DFT results

According to r2SCAN+U, Sr2MnPdO6 [R-3] has an electron effective mass in the ab plane of 0.84 m_0 and a m_e* along c of 1.1 m_0.
According to r2SCAN meta-GGA, La3CoGe2 [Pnma] has an occupation n_5d per La atom of 2.1, an occupied La 5d band center relative to the Fermi level of -1.90 eV, an occupation n_4f per La atom of 0.2, an occupied La 4f band center relative to the Fermi level of -1.35 eV, an occupation n_3d per Co atom of 7.8 and an occupied Co 3d band center relative to the Fermi level of -1.87 eV.
At the r2SCAN meta-GGA level, Ag6OF4 [Cc] shows a V_zz(O) of -8.61 ×10²¹ V/m², an O-site field-gradient asymmetry parameter of 0.86, a magnitude of e²qQ/h at the O site of 5.33 MHz and a highest ν_NQR(O) of 1.44 MHz.
At the r2SCAN+rVV10 level, CsHgI3 [C2/m] shows an avg. Bader charge (Cs) of 0.84 e, an avg. Bader charge (Hg) of 0.43 e and an avg. Bader charge (I) of -0.42 e.
According to r2SCAN meta-GGA, LaPbSbO6 [P312] ((11-20) biaxial strain, ε = -1%) (remark: without LO-TO splitting) has a top zone-centre optical mode of 664 1/cm.
According to r2SCAN+rVV10, hexagonal Pt2Ge(10-10)/monoclinic MgV2O6(001) has a shortest interfacial contact distance of 1.98 Å and an interface dipole of 0.307 eV.
According to r2SCAN meta-GGA, ordered Hf0.5Zr0.5PtSn [Pm] has an effective mass of electrons along the crystallographic b axis of 0.82 m_0, a m_e* at 19° from the (100) plane normal of 0.84 m_0 and an electron mass 19° off the c-axis of 0.85 m_0.
According to r2SCANh, La3In5O12 [Pm] has an atomic volume of 14 Å3/atom.